Calculated properties

orthorhombic ReTb₃O₇ in #38 by r2SCAN (remark: 4f levels left out; 4f moments left out) -> pressure coefficient of the band gap dE_g/dP -0.8 meV/GPa, calculated band gap volume deformation potential 0.11 eV, calculated slope of the minimum direct gap vs. ln(V/V0) 0.33 eV, fractional change in magnetic moment per fractional change in volume 0.23, hydrostatic bulk modulus 135 GPa
tetragonal Sr₅Br₈Cl₂ in #85 by r2SCAN+rVV10 -> Sr root mean square displacement (1D RMSD) at 0 K 0.047 Å, Br root mean square displacement (1D RMSD) at 0 K 0.051 Å, Cl root mean square displacement (1D RMSD) at 0 K 0.057 Å
rhombohedral NbTlBa₂O₆ in #148 by mTASK (remark: doubtful) -> harmonic mean of the directional hole effective masses 0.647 mₑ
Nb(110) on MgTiO3(10−14) (ilmenite structure) by r2SCAN+rVV10 (remark: this method failed a lab check: a work of adhesion's change between two substrates) -> interface separation energy 1.84 J m-2, W_adh (upper limit 2 × metal surface energy) 1.84 J m-2, wetting angle 105 degrees
NiAs-type barium oxide by PET-OMAD-S (machine-learned potential) -> bulk modulus 71 GPa [expt.: BaO (6-coordinated, Fm-3m): bulk modulus 66.2 GPa]
monoclinic In₈Ba₈O₁₉ in #8, N substitutional on O, site 4b at 0.22 0.11 0.26, in the growth that favours it most by r2SCAN with HSE06 band edges -> defect formation energy of the 0 charge state for EF at the valence band edge 2.67 eV, defect formation energy of the -1 charge state for EF at the valence band edge 4.02 eV
CsAlSiO4 in Pna21, holes by HSE06+SOC -> thermopower S with 1e+18 carriers/cm³ at 600 K 799 uV/K, thermopower S with 1e+19 carriers/cm³ at 600 K 601 uV/K, thermopower S with 1e+20 carriers/cm³ at 600 K 403 uV/K, thermopower S with 1e+21 carriers/cm³ at 600 K 206 uV/K
trigonal MoW₃Se₄S₄ in #156, at 600 K by r2SCAN+rVV10 -> median velocity of phonons carrying heat along the best-conducting direction 2.4 km/s, median phonon lifetime (heat-carrying modes, κ_max direction) 28 ps
hexagonal Ag₃Fe₂Ge in #194 by r2SCAN -> E_f 0.56 eV per atom
LaBiO4 in P21/c by r2SCAN -> effective mass of electrons 0.64 mₑ
monoclinic C₉H₇ClN₂S₂ in #4 by HSE06 -> calculated minimum direct band gap 2.49 eV, calculated band gap with SOC 2.47 eV
rhombohedral BiYSe₃ in #160 by r2SCAN+rVV10 (remark: without LO-TO splitting) -> maximum zone-center phonon frequency (no LO-TO splitting) 211 1/cm